Computed values

Q: What does r²SCAN+rVV10 with HSE06 band edges give for P-3m1 CaMg2Sb2(0001) on I4mm Pb2ZrTiO6(110) [perovskite (100)]?
A: The valence-band offset (CaMg2Sb2 minus Pb2ZrTiO6) is 2.92 eV.

Task: estimate the r²SCAN with HSE06 band edges result for H at an interstitial site in V2O3(SeO4)2 in C2/c.
Answer: number of unpaired electrons in the +1 charge state 0.00 and number of unpaired electrons in the 0 charge state 1

Q: What does r²SCAN+rVV10, for the best-conducting or the mean polarisation give for LaCoGe3 in I4mm (remark: above a zero of ε1 at 0.81 eV that is too damped to count)?
A: The lowest plasmon excitation energy (polarization-averaged or polarized along the best-conducting direction) is 15.76 eV.

Q: What does r²SCAN give for the (20-1) surface of Sr2RhF8 in C2/m (outermost layer F, subsurface F and Sr)?
A: The sphere-integrated magnetic moment of the topmost rhodium atoms is 0.54 μB.

Q: What does rVV10 give for AuC4N3 in Ima2 (remark: doubtful: it relaxed to a cell whose proportions differ from the given one's by over 8%)?
A: The lowest optical phonon frequency at Γ (imaginary shown as negative) is -110.7 cm^-1.

Task: estimate the r²SCAN + SOC result for BaSr2WN4 in Pmn21.
Answer: spin-orbit-induced spin splitting in the valence band 0.00 meV, spin-splitting parameter α of the valence band 0.09 eV Å and conduction-band spin splitting Δc 0.00 meV

Q: What does PBE0 give for CoNb2O6 in C2/m?
A: The magnetization M is 0.3 μB per atom.

Q: What does r²SCAN give for the (100) surface of magnesium hexafluorozirconate (MgZrF6) in Fm-3m (outermost layer a half layer of F, subsurface MgZrF4, from the bulk band edges)?
A: The surface EA is 3.1 eV.

Task: estimate the r²SCAN+rVV10 result for CsErZnTe3 in Cmcm.
Answer: density 5.91 g/cm^3 and formation energy with respect to competing phases -26 meV/atom
As measured, it has a density of 5.916 g/cm³ (orthorhombic, 153 K, calculated from X-ray cell).

Q: What does r²SCAN give for Pt5Pd in P2/m?
A: The mean atomic volume is 15 Å³ per atom.

Task: estimate the r²SCAN result for Ca2Ru3Ir2B4 in Fmmm.
Answer: optical absorption per unit volume of a small spherical particle in water between 400 and 700 nm 19 μm²/μm³ and optical absorption per unit volume of a small spherical particle in water between 700 and 1350 nm 6.9 μm²/μm³

Q: What does r²SCAN give for CaMgAu2Sb2 in Pm?
A: The per-atom electron population of the occupied Au(5d) states is 9.7, the occupied Au 5d band center relative to the Fermi level is -5.83 eV, the per-atom electron population of the occupied Sb(5s) states is 1.8, the occupied Sb 5s band center relative to the Fermi level is -10.22 eV, the per-atom electron population of the occupied Sb(5p) states is 4.2 and the occupied Sb 5p band center relative to the Fermi level is -3.60 eV.